DFT results

At the PBEsol+DMFT level, hexagonal TiNbSiC in #186 shows a Sommerfeld coefficient γ of 4.136 mJ/(mol K²). According to PBEsol+DMFT, LuCoPO in P4/nmm (-0.75% biaxial strain in the (001) plane) has a Sommerfeld coefficient γ of 9.912 mJ/(mol K²). According to PBEsol+DMFT, triclinic Ta10Nb3(010) in #2 (5.4 Å film) has a Sommerfeld coefficient γ of 48.00 mJ/(mol K²). At the PBEsol+DMFT level, trigonal Cr5Si in #164 shows a Sommerfeld coefficient γ of 12.588 mJ/(mol K²).